Simulation summary

Within r2SCAN meta-GGA, KYP2O7 (Cmcm, #63) is found to have a valence-band separation E_v1 − E_v2 of 0.00 eV.
Within r2SCAN meta-GGA, CaCO3 (P21) is found to have a valence-band separation E_v1 − E_v2 of 0.36 eV.
C18H16Br2N4 (P2_1/c, #14) was studied in r2SCAN+rVV10, where its valence-band separation E_v1 − E_v2 equals 0.00 eV.
Within r2SCAN+rVV10, C2H2K2N8O5 (Pnna) is found to have a valence-band separation E_v1 − E_v2 of 0.00 eV.
Within r2SCAN+rVV10, RbTlCu2I4 (I222, #23) is found to have a valence-band separation E_v1 − E_v2 of 0.14 eV.
CoGeS (P2_1, #4) was studied in r2SCAN meta-GGA, where its valence-band separation E_v1 − E_v2 equals 0.15 eV.
CuAlP2S6 (R3) was studied in r2SCAN+rVV10, where its valence-band separation E_v1 − E_v2 equals 0.00 eV.
MgSb2O4 (P42/mbc) was studied in r2SCAN meta-GGA, where its valence-band separation E_v1 − E_v2 equals 0.00 eV.
Within r2SCAN+rVV10, K2BaPbBi2 (Pmc2_1, #26) is found to have a valence-band separation E_v1 − E_v2 of 0.37 eV.
Within r2SCAN meta-GGA, SrPdO3 (Pnma, #62) is found to have a valence-band separation E_v1 − E_v2 of 0.00 eV.
CsLiHfS3 (Cmcm) was studied in r2SCAN meta-GGA, where its valence-band separation E_v1 − E_v2 equals 0.02 eV.
C16H12N2OS (P-1, #2) was studied in r2SCAN+rVV10, where its valence-band separation E_v1 − E_v2 equals 0.15 eV.
C6H10Cl2Cu2N2O2 (C2/c) was studied in r2SCAN+rVV10, where its valence-band separation E_v1 − E_v2 equals 0.00 eV.
Within r2SCAN meta-GGA, CsHgAsO4 (P2_1/m, #11) is found to have a valence-band separation E_v1 − E_v2 of 0.14 eV.
C6H14O2S2 (P-1, #2) was studied in r2SCAN+rVV10, where its valence-band separation E_v1 − E_v2 equals 0.52 eV.
RbSc(SeO3)2 (P63mc) was studied in r2SCAN meta-GGA, where its valence-band separation E_v1 − E_v2 equals 0.05 eV.